DFT results

Calculations on Pd$_{8}$AuBi$_{2}$ in C2/m with r2SCAN meta-GGA yield a mean Bader basin volume V$_{Bader}$ of Pd of 16.4 Å³, a mean Bader basin volume V$_{Bader}$ of Au of 18.2 Å³ and a mean Bader basin volume V$_{Bader}$ of Bi of 19.4 Å³.

With r2SCAN meta-GGA, we obtain for Ta$_{3}$Nb$_{2}$Au$_{2}$ in P$\bar{1}$ a mean Bader basin volume V$_{Bader}$ of Ta of 16.8 Å³, a mean Bader basin volume V$_{Bader}$ of Nb of 16.0 Å³ and a mean Bader basin volume V$_{Bader}$ of Au of 20.5 Å³.

Calculations on Ba$_{2}$H$_{3}$Br in P$\bar{3}$m1 with r2SCAN meta-GGA yield a mean Bader basin volume V$_{Bader}$ of Ba of 26.9 Å³, a mean Bader basin volume V$_{Bader}$ of H of 12.5 Å³ and a mean Bader basin volume V$_{Bader}$ of Br of 40.1 Å³.

With r2SCAN meta-GGA, we obtain for CaNiGe$_{2}$Si in I4mm a mean Bader basin volume V$_{Bader}$ of Ca of 13.3 Å³, a mean Bader basin volume V$_{Bader}$ of Ni of 15.6 Å³, a mean Bader basin volume V$_{Bader}$ of Ge of 19.2 Å³ and a mean Bader basin volume V$_{Bader}$ of Si of 19.4 Å³.

With r2SCAN meta-GGA, we obtain for Sc$_{2}$MgP$_{2}$ in P4/mbm a mean Bader basin volume V$_{Bader}$ of Sc of 11.3 Å³, a mean Bader basin volume V$_{Bader}$ of Mg of 8.0 Å³ and a mean Bader basin volume V$_{Bader}$ of P of 27.5 Å³.

Calculations on Ti$_{10}$BSb$_{6}$ in P$\bar{3}$1m with r2SCAN meta-GGA yield a mean Bader basin volume V$_{Bader}$ of Ti of 11.9 Å³, a mean Bader basin volume V$_{Bader}$ of B of 15.9 Å³ and a mean Bader basin volume V$_{Bader}$ of Sb of 27.7 Å³.

With r²SCAN+U, we obtain for Na$_{2}$InNpCl$_{6}$ in R3 a mean Bader basin volume V$_{Bader}$ of Na of 9.5 Å³, a mean Bader basin volume V$_{Bader}$ of In of 32.4 Å³, a mean Bader basin volume V$_{Bader}$ of Np of 21.8 Å³ and a mean Bader basin volume V$_{Bader}$ of Cl of 35.9 Å³.

Calculations on LaPdGaN in P4/nmm with r2SCAN meta-GGA yield a mean Bader basin volume V$_{Bader}$ of La of 20.8 Å³, a mean Bader basin volume V$_{Bader}$ of Pd of 19.6 Å³, a mean Bader basin volume V$_{Bader}$ of Ga of 13.9 Å³ and a mean Bader basin volume V$_{Bader}$ of N of 15.9 Å³.

With r2SCAN meta-GGA, we obtain for W$_{7}$Mo$_{4}$Cr in P1 a mean Bader basin volume V$_{Bader}$ of W of 16.5 Å³, a mean Bader basin volume V$_{Bader}$ of Mo of 15.0 Å³ and a mean Bader basin volume V$_{Bader}$ of Cr of 11.7 Å³.

With r2SCAN meta-GGA, we obtain for Ba$_{5}$(BO$_{3}$)$_{3}$(CN) in C222$_{1}$ a mean Bader basin volume V$_{Bader}$ of Ba of 24.3 Å³, a mean Bader basin volume V$_{Bader}$ of B of 1.7 Å³, a mean Bader basin volume V$_{Bader}$ of C of 15.5 Å³, a mean Bader basin volume V$_{Bader}$ of O of 16.5 Å³ and a mean Bader basin volume V$_{Bader}$ of N of 18.6 Å³.

With r2SCAN meta-GGA, we obtain for Mg2Ni3Ge2 in Pmma a mean Bader basin volume V$_{Bader}$ of Mg of 6.1 Å³, a mean Bader basin volume V$_{Bader}$ of Ni of 15.4 Å³ and a mean Bader basin volume V$_{Bader}$ of Ge of 22.6 Å³.

With r2SCAN meta-GGA, we obtain for Nb$_{9}$Co$_{4}$Ge in I4/mcm a mean Bader basin volume V$_{Bader}$ of Nb of 15.8 Å³, a mean Bader basin volume V$_{Bader}$ of Co of 14.4 Å³ and a mean Bader basin volume V$_{Bader}$ of Ge of 17.9 Å³.

Calculations on PdSiSe$_{3}$ in C2/m with r²SCAN+rVV10 yield a mean Bader basin volume V$_{Bader}$ of Pd of 19.7 Å³, a mean Bader basin volume V$_{Bader}$ of Si of 8.7 Å³ and a mean Bader basin volume V$_{Bader}$ of Se of 30.3 Å³.

Calculations on YSc$_{6}$Zr$_{2}$ in P$\bar{6}$m2 with r2SCAN meta-GGA yield a mean Bader basin volume V$_{Bader}$ of Y of 29.8 Å³, a mean Bader basin volume V$_{Bader}$ of Sc of 21.2 Å³ and a mean Bader basin volume V$_{Bader}$ of Zr of 34.4 Å³.

With r2SCAN meta-GGA, we obtain for gamma-CaP$_{2}$O$_{6}$ a mean Bader basin volume V$_{Bader}$ of Ca of 12.4 Å³, a mean Bader basin volume V$_{Bader}$ of P of 2.9 Å³ and a mean Bader basin volume V$_{Bader}$ of O of 16.3 Å³.

Calculations on Sc3Mg3CuGe2 in P-62m with r2SCAN meta-GGA yield a mean Bader basin volume V$_{Bader}$ of Sc of 13.0 Å³, a mean Bader basin volume V$_{Bader}$ of Mg of 6.7 Å³, a mean Bader basin volume V$_{Bader}$ of Cu of 40.0 Å³ and a mean Bader basin volume V$_{Bader}$ of Ge of 35.7 Å³.

Calculations on RbCuHfSe$_{3}$ in P2$_{1}$/m with r²SCAN+rVV10 yield a mean Bader basin volume V$_{Bader}$ of Rb of 27.2 Å³, a mean Bader basin volume V$_{Bader}$ of Cu of 13.6 Å³, a mean Bader basin volume V$_{Bader}$ of Hf of 13.2 Å³ and a mean Bader basin volume V$_{Bader}$ of Se of 32.4 Å³.

Calculations on CaYAlO$_{4}$ in I4mm with r2SCAN meta-GGA yield a mean Bader basin volume V$_{Bader}$ of Ca of 11.2 Å³, a mean Bader basin volume V$_{Bader}$ of Y of 12.4 Å³, a mean Bader basin volume V$_{Bader}$ of Al of 3.0 Å³ and a mean Bader basin volume V$_{Bader}$ of O of 12.9 Å³.

With r2SCAN meta-GGA, we obtain for CoNi2Pt in P4/mmm a mean Bader basin volume V$_{Bader}$ of Co of 10.1 Å³, a mean Bader basin volume V$_{Bader}$ of Ni of 10.5 Å³ and a mean Bader basin volume V$_{Bader}$ of Pt of 16.9 Å³.

Calculations on Sc$_{2}$Ir in Pnma with r2SCAN meta-GGA yield a mean Bader basin volume V$_{Bader}$ of Sc of 11.9 Å³ and a mean Bader basin volume V$_{Bader}$ of Ir of 36.0 Å³.

Calculations on Zr$_{5}$CrSb$_{2}$ in I4/mcm with r2SCAN meta-GGA yield a mean Bader basin volume V$_{Bader}$ of Zr of 18.0 Å³, a mean Bader basin volume V$_{Bader}$ of Cr of 21.4 Å³ and a mean Bader basin volume V$_{Bader}$ of Sb of 30.9 Å³.

Calculations on La$_{2}$MgAg in P4/mmm with r2SCAN meta-GGA yield a mean Bader basin volume V$_{Bader}$ of La of 29.2 Å³, a mean Bader basin volume V$_{Bader}$ of Mg of 25.6 Å³ and a mean Bader basin volume V$_{Bader}$ of Ag of 34.0 Å³.

Calculations on MgMoF$_{5}$ in P2$_{1}$/c with r²SCAN+U yield a mean Bader basin volume V$_{Bader}$ of Mg of 4.8 Å³, a mean Bader basin volume V$_{Bader}$ of Mo of 13.1 Å³ and a mean Bader basin volume V$_{Bader}$ of F of 15.0 Å³.

Calculations on Ca$_{2}$MgRh$_{3}$ in P6$_{3}$/mmc with r2SCAN meta-GGA yield a mean Bader basin volume V$_{Bader}$ of Ca of 13.3 Å³, a mean Bader basin volume V$_{Bader}$ of Mg of 6.3 Å³ and a mean Bader basin volume V$_{Bader}$ of Rh of 26.0 Å³.